Computed values

krausite (KFe(SO4)2·H2O) / r2SCAN+U / H–O nearest-neighbor distance 0.98 Å / S–O nearest-neighbor distance 1.45 Å / Fe–O nearest-neighbor distance 1.97 Å / K–O nearest-neighbor distance 2.79 Å
monoclinic Be2Ge2As3P (space group C2, monoclinic) / r2SCAN + spin-orbit coupling (remark: The undoped crystal's own electrons and holes change the coefficient by 10 μV/K or more up to 10¹⁸ per cm³ at 900 K, and the second set's often at heavier doping and lower temperature too. Those values hang on the gap, and on giving electrons and holes the same relaxation time. r2SCAN usually makes a gap too narrow. HSE06 gives these bands a gap of 1.24 eV) / equilibrium electron-hole pair density of the undoped crystal at 600 K 7.7e+15 cm^-3 / equilibrium electron-hole pair density of the undoped crystal at 900 K 2.8e+17 cm^-3